Y2Pd3Pt3 (Pmmm, #47) / r2SCAN / mean Bader charge (Y) 1.77 e / mean Bader charge (Pd) -0.41 e / mean Bader charge (Pt) -0.77 e